Computed values

eta2-AlCu (C2/m) by DFT (LDA) → unit cell volume 263.6 Å³, number of atoms in the cell 20
Ga2AgPTe2 (I-4m2) by DFT-r2SCAN → unit cell volume 322.0 Å³, number of atoms in the cell 12
Cu5SiO4 (P21/c) by DFT-HSE06 → unit cell volume (Z = 4) 464.0 Å³, volume per atom 11.60 Å³
MgZnSeTe (R3m) by PBEsol+D3(BJ) → unit cell volume (hexagonal axes) 315.0 Å³, number of formula units Z 3
Ag2Ba6O (P21/c) by DFT-r2SCAN → unit cell volume 727.0 Å³, number of formula units Z 2, volume per atom 40.39 Å³
fcc Cu by optB86b-vdW → unit cell volume (4 atoms) 46.68 Å³
Ni2Mg3Si2 (Pbcm) by DFT-r2SCAN → unit cell volume 433.7 Å³, number of atoms in the cell 28
Hf3O (R-3c) by DFT-r2SCAN → unit cell volume (hexagonal axes, Z = 6) 411.4 Å³
Al2InN3 (P3m1) by PET-OMat-S (machine-learned potential) → unit cell volume 74.09 Å³, number of formula units Z 1
SiC (Cm) by DFT-PBE → unit cell volume (Z = 10) 222.6 Å³
PdPt7Si4 (I-42m) by mBEEF → unit cell volume (Z = 2) 358.5 Å³
Cd2BiHoO6 (R3) by DFT-r2SCAN → unit cell volume (hexagonal axes, 30 atoms) 414.9 Å³, volume per atom 13.83 Å³
MgGeAs2 (I-42d) by DFT-r2SCAN → unit cell volume (16 atoms) 394.8 Å³
PdPt2RuSi4 (Pm) by DFT (LDA) → unit cell volume (Z = 1) 114.1 Å³, volume per atom 14.26 Å³
zircon-type YAsO4 by DFT-r2SCAN → unit cell volume 314.4 Å³, number of atoms in the cell 24
TiAg2BaTeS2Se (P1) by MS1 → unit cell volume (Z = 1) 225.2 Å³
VInO4 (I41/a) by DFT-r2SCAN → unit cell volume 264.0 Å³, number of formula units Z 4
CuLaSiTe4 (P4/nmm) by r²SCAN+rVV10 → unit cell volume (14 atoms) 406.1 Å³
HfSi3C2Ge2 (Cmm2) by DFT-PBE → unit cell volume (16 atoms) 263.5 Å³
Rb4MgCd3Cl12 (Im-3m) by r²SCAN+rVV10 → unit cell volume (40 atoms) 1078 Å³
Pd3Pt3Cu2 (Immm) by DFT-PBEsol → unit cell volume 223.0 Å³, number of atoms in the cell 16
AlBa2GeP (P21/m) by r²SCAN+rVV10 → unit cell volume (Z = 2) 323.9 Å³, volume per atom 32.39 Å³
ReFeO5 (C2/c) by r²SCAN+U+rVV10 → unit cell volume (Z = 4) 422.2 Å³
Pt2Mg3Si2 (Pbcm) by DFT-r2SCAN → unit cell volume 487.8 Å³, number of atoms in the cell 28, volume per atom 17.42 Å³
Ir4NiGd (P-6m2) by DFT-r2SCAN → unit cell volume (6 atoms) 99.30 Å³
Li2Ta2SeO3 (P3m1) by DFT-PBEsol → unit cell volume 91.62 Å³, number of formula units Z 1
MgCd2F6 (P-31m) by PET-MAD-S 1.6+D3(BJ) (machine-learned potential) → unit cell volume (9 atoms) 116.6 Å³, volume per atom 12.96 Å³
ZrFeRhGa (F-43m) by DFT-PBEsol → unit cell volume (Z = 4) 229.9 Å³
Y5Ni2Se2 (Cmce) by DFT-r2SCAN → unit cell volume (36 atoms) 829.1 Å³, volume per atom 23.03 Å³
Co2PbTlBr8 (R-3) by r²SCAN+U+rVV10 → unit cell volume (hexagonal axes, 36 atoms) 1110 Å³
half-Heusler MgNiSb (F-43m) by DFT-r2SCAN → unit cell volume (Z = 4) 219.6 Å³
Na2Cs4PAs (P-6m2) by r²SCAN+SOC → unit cell volume 319.0 Å³, number of formula units Z 1, volume per atom 39.87 Å³